At the r²SCAN level, monoclinic YZr₅N₄ (space group C2/m) shows a volume of the unit cell of 302.8 Å³, a number of atoms in the cell of 20 and a volume per atom of 15.14 Å³.
At the HSE level, orthorhombic MgZnSc₃SbS₈ (space group Pmm2) shows a cell volume of 611.8 Å³ and a number of formula units Z of 2.
At the GGA-PBE level, rhombohedral C₃Sn (space group R3m) shows a unit cell volume (hexagonal axes, 12 atoms) of 133.1 Å³.
At the r²SCAN+rVV10 level, monoclinic Ag₂HgSnSe₃S (space group Cm) shows a cell volume V of 426.1 Å³, a number of atoms in the cell of 16 and a volume per atom of 26.63 Å³.
According to r²SCAN, tetragonal La₂Ag₄GaAl₃ (space group P-4m2) has a unit cell volume of 213.1 Å³ and a number of atoms in the cell of 10.
At the HSEsol level, orthorhombic WHfTaC₃ (space group Imm2) shows a conventional cell volume of 131.2 Å³, a number of formula units Z of 2 and a volume per atom of 10.93 Å³.
At the r²SCAN level, Ba2HfNbTe6 (space group P4/mmm) shows a cell volume of 348.7 Å³ and a number of atoms in the cell of 10.
At the r²SCAN+rVV10 level, GdCBr (space group C2/m) shows a unit-cell volume (Z = 4) of 264.7 Å³.
At the MACE-MPA-0 (machine-learned potential) level, trigonal HgZnSe₂ (space group P3m1) shows a cell volume of 108.6 Å³ and a number of formula units Z of 1.
According to r²SCAN+rVV10, hexagonal PbYCl₅ (space group P6₃/mmc) has a cell volume (Z = 2) of 360.2 Å³.
According to r²SCAN, monoclinic HfZrS₃ (space group C2/m) has a conventional cell volume of 403.8 Å³ and a number of atoms in the cell of 20.
According to r²SCAN, tetragonal VCoB₂ (space group I-4m2) has a unit cell volume of 132.9 Å³ and a number of atoms in the cell of 16.
At the r²SCAN level, Cs3Mn3InAsF9 (space group P-421m) shows a cell volume of 1198 Å³ and a number of formula units Z of 4.
At the GGA-PBEsol level, tetragonal MgAu₅Ag₂ (space group I4/mmm) shows a unit cell volume (16 atoms) of 268.9 Å³.
According to r²SCAN+rVV10, V2MoS4Se2 (space group P3m1) has a unit-cell volume (Z = 1) of 173.3 Å³ and a volume per atom of 19.25 Å³.
At the r²SCAN+rVV10 level, monoclinic Ag₂ThBr₈ (space group C2/m) shows a volume of the unit cell of 753.3 Å³ and a number of formula units Z of 2.
According to r²SCAN, tetragonal ScNi₂Si₂ (space group P4/nmm) has a cell volume V of 136.0 Å³, a number of formula units Z of 2 and a volume per atom of 13.60 Å³.
At the MACE-MPA-0 (machine-learned potential) level, rhombohedral TlLaIn₂Cl₆ (space group R3) shows a cell volume (hexagonal axes, Z = 3) of 1140 Å³ and a volume per atom of 38.00 Å³.
According to r²SCAN, tetragonal SnGe₂Si (space group P-4m2) has a unit cell volume of 99.04 Å³ and a number of formula units Z of 1.
At the GGA-PBEsol level, KF (space group Fm-3m) shows a conventional cell volume of 149.7 Å³ and a number of atoms in the cell of 8.
At the r²SCAN+rVV10 level, monoclinic CaMnI₄ (space group C2/m) shows a cell volume V (12 atoms) of 442.3 Å³ and a volume per atom of 36.86 Å³.
At the HSE level, ZnO (space group P3m1) shows a unit-cell volume (Z = 5) of 119.4 Å³.
At the r²SCAN level, hcp Lu shows a unit cell volume (2 atoms) of 57.98 Å³.
According to PET-OMat-S (machine-learned potential), C40 VSi₂ (space group P6₄22) has a unit-cell volume of 115.3 Å³ and a number of formula units Z of 3.
According to PBE+U, monoclinic Sr₂CoNi₂F₁₀ (space group C2/m) has a unit cell volume of 779.4 Å³ and a number of formula units Z of 4.
At the HSE level, Si4CGe3 (space group P-4m2) shows a cell volume (Z = 1) of 144.7 Å³.
According to optB86b-vdW, Na3OCl (space group Pm-3m) has a unit cell volume of 90.48 Å³ and a number of atoms in the cell of 5.
At the MACE-MPA-0 (machine-learned potential) level, Cu2AlGaO4 (space group P-3m1) shows a cell volume of 86.90 Å³ and a number of atoms in the cell of 8.
According to r²SCAN, rhombohedral AlZn₂SbO₆ (space group R3) has a unit cell volume (hexagonal axes, Z = 3) of 302.2 Å³.
At the GGA-PBEsol level, tetragonal Cr₂FeRuN (space group P4/mmm) shows a volume of the unit cell of 51.92 Å³ and a number of formula units Z of 1.
At the r²SCAN level, ScHf6N (space group C2/c) shows a cell volume V (32 atoms) of 644.5 Å³.
According to PET-MAD-S 1.6 (machine-learned potential), SnSi5 (space group P3m1) has a unit cell volume of 134.1 Å³, a number of atoms in the cell of 6 and a volume per atom of 22.36 Å³.